As measured, Sn (grey tin, Fd-3m) has a formation enthalpy of -2.09 kJ/mol (298 K, relative to white tin). Within r²SCAN+rVV10, beta-Sn in I4$_{1}$/amd, No. 141 is found to have an energy of formation of 0.1 eV per atom.